Simulation summary

1. SnCdLi2 in F-43m: HSE06 with spin–orbit coupling number density of carriers of each sign without doping at 300 K 7.9e+19 cm⁻³, number density of carriers of each sign without doping at 600 K 1.1e+20 cm⁻³, number density of carriers of each sign without doping at 900 K 1.5e+20 cm⁻³
2. KZnBe3F9 in P-6c2: r2SCAN ΔEf -3.28 eV/atom
3. ordered In0.5Al0.5N in Pmc2_1, nitrogen interstitial, reservoirs: phases into which the host would decompose: r2SCAN with HSE06 band edges (remark: further charges may be stable) formation energy at the VBM for charge state +2 1.20 eV, formation energy at the VBM for charge state +1 1.71 eV, formation energy at the VBM for charge state 0 3.55 eV, formation energy at the VBM for charge state -1 5.94 eV
4. Sn3Ir2Li in P6_3/mmc: r2SCAN mean atomic volume 18.1 Å^3/atom
5. Sn2AgSc in P4/mmm, compare: mixture: PBEsol V_PBEsol 20.90 Å^3/atom, PBEsol formation enthalpy ΔHf at 0 K -0.407 eV/atom
6. ZnSr3ON2 in P4/mmm: derived from AMSET without the carriers' screening of phonons (r2SCAN's bands fitted to HSE06's, with spin-orbit coupling), and from the phonons' Boltzmann equation (r2SCAN) peak p-type ZT at 600 K with the lattice thermal conductivity scaled from 300 K 0.0811
7. Ir6NbTi5 in Immm: r2SCAN Re(ε) at 633 nm 15, ε2 at 633 nm 34
8. PdCr4 in Fmmm, keeping the V4Pd lattice: r2SCAN frequency of the lowest Γ-point optical mode (negative values denote imaginary frequencies) -66.83 1/cm
9. UCaTl2Se4 in P2/m: r2SCAN+rVV10 electron DOS mass mde 1.6 m0, NC (300 K) 4.8e+19 cm⁻³, ΔE to next CB (same spin) 0.15 eV, ΔE from CBM to opposite-spin CBM 0.84 eV, effective mass of a hole (m*h) 1.8 m0, hole density-of-states effective mass 2.0 m0
10. CuAg2SbTe4 in I-4: HSE06 calculated smallest valence-to-conduction band separation at the same k-point 0.11 eV
11. SnTeSe4 in C2/m: rev-vdW-DF2 G_VRH 16.37 GPa, Young's modulus (Voigt–Reuss–Hill average) 41.74 GPa, Poisson's ratio (Hill) 0.275
12. PbSiGe6 in I-4, +1% equibiaxial strain in (001): r2SCAN (remark: without LO-TO splitting) highest-frequency Γ mode without LO–TO splitting 356 1/cm
13. ZnIrKH6 in P312: r2SCAN mean atomic volume 11.9 Å^3/atom
14. Ti2W3Ta2 in R-3m: SCAN ΔEf 0.00 eV/atom
15. GaAl2Lu2N5 in R-3m, uniaxial strain ∥ [1-100]: -3.6%: PET-OMAD-S (machine-learned potential) energy relative to the unstrained structure 17.80 meV/atom, axial stress under uniaxial loading (tensile positive) -14.98 GPa
16. In8SbAs7 in F-43m: r2SCAN modulus of rigidity 27 GPa, modulus of elasticity 71 GPa
17. AgCuS in Cmcm: r2SCAN energy above hull (E_hull) 17 meV/atom, cohesive energy (E_coh) 3.42 eV/atom, calculated density 6.14 g/cm3; vs expt.: density = 6.33 g/cm³ (stromeyerite, calculated from X-ray cell)
18. kamchatkite (KCu3O9S2Cl) in Pnma: r2SCAN mh* along c 18 m0, a-axis hole effective mass 20 m0, hole effective mass along b 30 m0
19. PaCa2Tl3S6 in C2/m: r2SCAN+rVV10 shifted to the HSE06 gap refractive index extrapolated to infinite wavelength 2.52, high-frequency dielectric constant ε∞ 6.33, real part of the complex refractive index at 589 nm 2.69, birefringence Δn at long wavelengths 0.117, birefringence Δn at 589 nm 0.144, photon energy at which the direct absorption coefficient reaches 1 μm⁻¹ 3.10 eV
20. Ti2CN in R-3m: optB86b-vdW mean atomic volume 9.7 Å^3/atom
21. (111)-oriented cubic double perovskite BiYBa2O6 surface, half a layer of Bi termination above BaO3, from the bulk band edges: HSE06 E_vac − E_VBM 5.36 eV
22. MnAgTe4 in C2/m: r2SCAN+rVV10 plasma frequency 3.64 eV, √⟨v_F²⟩ 6.07 ×10⁵ m/s, electrical resistivity times electron MFP 24.6 ×10⁻¹⁶ Ω m², lowest plasma frequency ωp 2.63 eV, max. plasma freq. 4.38 eV, resistivity × MFP along the best axis 17.4 ×10⁻¹⁶ Ω m²
23. RhRu5Ta4 in C2/m: r2SCAN Re(ε) at 633 nm 19, ε2 at 633 nm 31
24. Pd20Te7(11-20) covered by Li(110): r2SCAN+rVV10 separation work 2.28 J/m2, shortest nearest-neighbour distance across the interface 2.48 Å, CPD -1.48 eV